First-principles data

| compound | symmetry | functional | result |
|---|---|---|---|
| ZrNi$_{8}$Zn$_{3}$ | P3m1, trigonal | r2SCAN | convex hull distance ΔE$_{hull}$ 103 meV/atom; atomization energy per atom 4.13 eV atom⁻¹; DOS at E$_{F}$ 0.87 per eV per atom; band-structure Sommerfeld coefficient γ$_{band}$ 24.5 mJ/(mol K²); crystallographic density D$_{x}$ 8.55 g/cm3 |
| ScHfIn2 | P4/mmm | r2SCAN | convex hull distance ΔE$_{hull}$ 1 meV/atom; atomization energy per atom 4.20 eV atom⁻¹; DOS at E$_{F}$ 0.52 per eV per atom; band-structure Sommerfeld coefficient γ$_{band}$ 4.92 mJ/(mol K²); crystallographic density D$_{x}$ 8.65 g/cm3; formation enthalpy with spin-orbit coupling -0.409 eV atom⁻¹ |
| Rb$_{2}$LiSnAs$_{2}$ | Ibam, orthorhombic | r2SCAN+rVV10 | convex hull distance ΔE$_{hull}$ 74 meV/atom; atomization energy per atom 2.69 eV atom⁻¹; DOS at E$_{F}$ 0.21 per eV per atom; band-structure Sommerfeld coefficient γ$_{band}$ 3.00 mJ/(mol K²); crystallographic density D$_{x}$ 4.18 g/cm3; formation enthalpy with spin-orbit coupling -0.542 eV atom⁻¹ |
| TaFe$_{4}$Sn | F$\bar{4}$3m, cubic | r2SCAN | convex hull distance ΔE$_{hull}$ 21 meV/atom; atomization energy per atom 5.00 eV atom⁻¹; DOS at E$_{F}$ 0.24 per eV per atom; band-structure Sommerfeld coefficient γ$_{band}$ 3.36 mJ/(mol K²); crystallographic density D$_{x}$ 10.36 g/cm3; formation enthalpy with spin-orbit coupling -0.020 eV atom⁻¹ |
| NbRhIr$_{2}$ | P4/mmm, tetragonal | r2SCAN | convex hull distance ΔE$_{hull}$ 3 meV/atom; atomization energy per atom 7.18 eV atom⁻¹; DOS at E$_{F}$ 0.37 per eV per atom; band-structure Sommerfeld coefficient γ$_{band}$ 3.48 mJ/(mol K²); crystallographic density D$_{x}$ 16.39 g/cm3; formation enthalpy with spin-orbit coupling -0.647 eV atom⁻¹ |
| V$_{3}$CrIn$_{2}$C$_{2}$ | P3m1, trigonal | r2SCAN | convex hull distance ΔE$_{hull}$ 65 meV/atom; atomization energy per atom 5.02 eV atom⁻¹; DOS at E$_{F}$ 0.39 per eV per atom; band-structure Sommerfeld coefficient γ$_{band}$ 7.36 mJ/(mol K²); crystallographic density D$_{x}$ 7.10 g/cm3 |
| Hf3V8In | R3m | r2SCAN | convex hull distance ΔE$_{hull}$ 52 meV/atom; atomization energy per atom 4.91 eV atom⁻¹; DOS at E$_{F}$ 0.93 per eV per atom; band-structure Sommerfeld coefficient γ$_{band}$ 26.4 mJ/(mol K²); crystallographic density D$_{x}$ 8.81 g/cm3; formation enthalpy with spin-orbit coupling -0.013 eV atom⁻¹ |
| FePt3Cu2 | Cmmm | r2SCAN | convex hull distance ΔE$_{hull}$ 14 meV/atom; atomization energy per atom 5.18 eV atom⁻¹; DOS at E$_{F}$ 0.37 per eV per atom; band-structure Sommerfeld coefficient γ$_{band}$ 5.16 mJ/(mol K²); crystallographic density D$_{x}$ 15.59 g/cm3; formation enthalpy with spin-orbit coupling -0.247 eV atom⁻¹ |
| Y$_{4}$IrZn$_{3}$ | P4/mmm, tetragonal | r2SCAN | convex hull distance ΔE$_{hull}$ 33 meV/atom; atomization energy per atom 4.03 eV atom⁻¹; DOS at E$_{F}$ 0.67 per eV per atom; band-structure Sommerfeld coefficient γ$_{band}$ 12.64 mJ/(mol K²); crystallographic density D$_{x}$ 7.06 g/cm3; formation enthalpy with spin-orbit coupling -0.516 eV atom⁻¹ |
| BaMgAl | Pnma, orthorhombic | r2SCAN | convex hull distance ΔE$_{hull}$ 65 meV/atom; atomization energy per atom 2.59 eV atom⁻¹; DOS at E$_{F}$ 0.99 per eV per atom; band-structure Sommerfeld coefficient γ$_{band}$ 7.02 mJ/(mol K²); crystallographic density D$_{x}$ 3.34 g/cm3 |
| Sc$_{3}$Mn$_{8}$Al | P1, triclinic | r2SCAN | convex hull distance ΔE$_{hull}$ 65 meV/atom; atomization energy per atom 3.57 eV atom⁻¹; DOS at E$_{F}$ 0.89 per eV per atom; band-structure Sommerfeld coefficient γ$_{band}$ 25.1 mJ/(mol K²); crystallographic density D$_{x}$ 5.04 g/cm3 |
| Li$_{15}$MgCd$_{4}$ | P4/mmm, tetragonal | r2SCAN | convex hull distance ΔE$_{hull}$ 15 meV/atom; atomization energy per atom 1.61 eV atom⁻¹; DOS at E$_{F}$ 0.33 per eV per atom; band-structure Sommerfeld coefficient γ$_{band}$ 15.4 mJ/(mol K²); crystallographic density D$_{x}$ 2.54 g/cm3 |
| La$_{5}$Co$_{2}$Au$_{2}$ | P$\bar{1}$, triclinic | r2SCAN | convex hull distance ΔE$_{hull}$ 93 meV/atom; atomization energy per atom 4.34 eV atom⁻¹; DOS at E$_{F}$ 0.76 per eV per atom; band-structure Sommerfeld coefficient γ$_{band}$ 16.11 mJ/(mol K²); crystallographic density D$_{x}$ 8.40 g/cm3; formation enthalpy with spin-orbit coupling -0.361 eV atom⁻¹ |
| HfTi$_{2}$Ni$_{2}$Pd$_{2}$As$_{4}$ | Pm, monoclinic | r2SCAN | convex hull distance ΔE$_{hull}$ 38 meV/atom; atomization energy per atom 4.82 eV atom⁻¹; DOS at E$_{F}$ 0.18 per eV per atom; band-structure Sommerfeld coefficient γ$_{band}$ 4.7 mJ/(mol K²); crystallographic density D$_{x}$ 8.57 g/cm3; formation enthalpy with spin-orbit coupling -0.753 eV atom⁻¹ |
| CaSc$_{5}$Se$_{6}$ | C2/m, monoclinic | r2SCAN | convex hull distance ΔE$_{hull}$ 51 meV/atom; atomization energy per atom 4.98 eV atom⁻¹; DOS at E$_{F}$ 0.50 per eV per atom; band-structure Sommerfeld coefficient γ$_{band}$ 14.3 mJ/(mol K²); crystallographic density D$_{x}$ 4.84 g/cm3 |
| Sc$_{6}$PdAl$_{5}$ | Cmmm, orthorhombic | r2SCAN | convex hull distance ΔE$_{hull}$ 41 meV/atom; atomization energy per atom 4.38 eV atom⁻¹; DOS at E$_{F}$ 0.61 per eV per atom; band-structure Sommerfeld coefficient γ$_{band}$ 17.4 mJ/(mol K²); crystallographic density D$_{x}$ 3.70 g/cm3 |
| Ta$_{6}$FeSn$_{2}$ | P$\bar{6}$2m, hexagonal | r2SCAN | convex hull distance ΔE$_{hull}$ 98 meV/atom; atomization energy per atom 6.53 eV atom⁻¹; DOS at E$_{F}$ 0.59 per eV per atom; band-structure Sommerfeld coefficient γ$_{band}$ 12.51 mJ/(mol K²); crystallographic density D$_{x}$ 14.19 g/cm3; formation enthalpy with spin-orbit coupling -0.002 eV atom⁻¹ |
| Cd$_{3}$F$_{4}$ | Cmmm, orthorhombic | r2SCAN | convex hull distance ΔE$_{hull}$ 50 meV/atom; atomization energy per atom 3.05 eV atom⁻¹; DOS at E$_{F}$ 0.05 per eV per atom; band-structure Sommerfeld coefficient γ$_{band}$ 0.77 mJ/(mol K²); crystallographic density D$_{x}$ 6.23 g/cm3 |
| CrFeZn$_{2}$ | P4mm, tetragonal | r2SCAN | convex hull distance ΔE$_{hull}$ 152 meV/atom; atomization energy per atom 2.71 eV atom⁻¹; DOS at E$_{F}$ 0.38 per eV per atom; band-structure Sommerfeld coefficient γ$_{band}$ 3.60 mJ/(mol K²); crystallographic density D$_{x}$ 7.41 g/cm3 |
| Y$_{2}$NbPt$_{9}$ | P4/mmm, tetragonal | r2SCAN | convex hull distance ΔE$_{hull}$ 0.0 meV/atom; atomization energy per atom 6.44 eV atom⁻¹; DOS at E$_{F}$ 0.31 per eV per atom; band-structure Sommerfeld coefficient γ$_{band}$ 8.6 mJ/(mol K²); crystallographic density D$_{x}$ 16.82 g/cm3; formation enthalpy with spin-orbit coupling -0.923 eV atom⁻¹ |
| TaNb14V | P4/mmm | r2SCAN | convex hull distance ΔE$_{hull}$ 19 meV/atom; atomization energy per atom 6.41 eV atom⁻¹; DOS at E$_{F}$ 1.18 per eV per atom; band-structure Sommerfeld coefficient γ$_{band}$ 44.5 mJ/(mol K²); crystallographic density D$_{x}$ 8.91 g/cm3; formation enthalpy with spin-orbit coupling 0.005 eV atom⁻¹ |
| MgTi$_{3}$C | Pm$\bar{3}$m, cubic | r2SCAN | convex hull distance ΔE$_{hull}$ 66 meV/atom; atomization energy per atom 5.06 eV atom⁻¹; DOS at E$_{F}$ 0.56 per eV per atom; band-structure Sommerfeld coefficient γ$_{band}$ 6.65 mJ/(mol K²); crystallographic density D$_{x}$ 3.90 g/cm3 |
| Ni$_{2}$TiSi | Cmcm, orthorhombic | r2SCAN | convex hull distance ΔE$_{hull}$ 88 meV/atom; atomization energy per atom 5.32 eV atom⁻¹; DOS at E$_{F}$ 0.68 per eV per atom; band-structure Sommerfeld coefficient γ$_{band}$ 6.40 mJ/(mol K²); crystallographic density D$_{x}$ 6.51 g/cm3 |
| MgPt$_{6}$Al$_{5}$ | C2/m, monoclinic | r2SCAN | convex hull distance ΔE$_{hull}$ 78 meV/atom; atomization energy per atom 5.48 eV atom⁻¹; DOS at E$_{F}$ 0.27 per eV per atom; band-structure Sommerfeld coefficient γ$_{band}$ 7.6 mJ/(mol K²); crystallographic density D$_{x}$ 12.61 g/cm3; formation enthalpy with spin-orbit coupling -0.972 eV atom⁻¹ |
| FePdSb$_{6}$ | C2/m, monoclinic | r2SCAN | convex hull distance ΔE$_{hull}$ 0.0 meV/atom; atomization energy per atom 3.14 eV atom⁻¹; DOS at E$_{F}$ 0.003 per eV per atom; band-structure Sommerfeld coefficient γ$_{band}$ 0.056 mJ/(mol K²); crystallographic density D$_{x}$ 7.51 g/cm3; formation enthalpy with spin-orbit coupling -0.134 eV atom⁻¹ |
| V$_{5}$Ge$_{2}$Si | I4/mcm, tetragonal | r2SCAN | convex hull distance ΔE$_{hull}$ 0.0 meV/atom; atomization energy per atom 4.98 eV atom⁻¹; DOS at E$_{F}$ 0.46 per eV per atom; band-structure Sommerfeld coefficient γ$_{band}$ 8.72 mJ/(mol K²); crystallographic density D$_{x}$ 6.62 g/cm3 |
| NiPd$_{12}$Cu$_{6}$ | R$\bar{3}$, rhombohedral | r2SCAN | convex hull distance ΔE$_{hull}$ 26 meV/atom; atomization energy per atom 4.12 eV atom⁻¹; DOS at E$_{F}$ 0.77 per eV per atom; band-structure Sommerfeld coefficient γ$_{band}$ 34.6 mJ/(mol K²); crystallographic density D$_{x}$ 10.9 g/cm3 |
| Ra3GaN3 | P63/m | r2SCAN+rVV10 | convex hull distance ΔE$_{hull}$ 0.0 meV/atom; atomization energy per atom 3.79 eV atom⁻¹; DOS at E$_{F}$ 0.02 per eV per atom; band-structure Sommerfeld coefficient γ$_{band}$ 0.35 mJ/(mol K²); crystallographic density D$_{x}$ 7.64 g/cm3; formation enthalpy with spin-orbit coupling -0.593 eV atom⁻¹ |
| CaCu$_{2}$Sb$_{2}$ | P4/nmm, tetragonal | r2SCAN | convex hull distance ΔE$_{hull}$ 44 meV/atom; atomization energy per atom 3.42 eV atom⁻¹; DOS at E$_{F}$ 0.25 per eV per atom; band-structure Sommerfeld coefficient γ$_{band}$ 2.95 mJ/(mol K²); crystallographic density D$_{x}$ 6.34 g/cm3; formation enthalpy with spin-orbit coupling -0.429 eV atom⁻¹ |
| Sr$_{8}$IrGa$_{2}$ | C2/m, monoclinic | r2SCAN | convex hull distance ΔE$_{hull}$ 99 meV/atom; atomization energy per atom 2.66 eV atom⁻¹; DOS at E$_{F}$ 0.87 per eV per atom; band-structure Sommerfeld coefficient γ$_{band}$ 22.5 mJ/(mol K²); crystallographic density D$_{x}$ 4.31 g/cm3; formation enthalpy with spin-orbit coupling -0.182 eV atom⁻¹ |
| Sr$_{2}$AuSn | P2$_{1}$/m, monoclinic | r2SCAN | convex hull distance ΔE$_{hull}$ 54 meV/atom; atomization energy per atom 3.32 eV atom⁻¹; DOS at E$_{F}$ 0.56 per eV per atom; band-structure Sommerfeld coefficient γ$_{band}$ 5.32 mJ/(mol K²); crystallographic density D$_{x}$ 6.29 g/cm3; formation enthalpy with spin-orbit coupling -0.759 eV atom⁻¹ |
| Ba$_{4}$MnPa$_{3}$O$_{12}$ | Im$\bar{3}$m, cubic | r2SCAN | convex hull distance ΔE$_{hull}$ 84 meV/atom; atomization energy per atom 6.58 eV atom⁻¹; DOS at E$_{F}$ 0.65 per eV per atom; band-structure Sommerfeld coefficient γ$_{band}$ 30.8 mJ/(mol K²); crystallographic density D$_{x}$ 7.30 g/cm3; formation enthalpy with spin-orbit coupling -3.367 eV atom⁻¹ |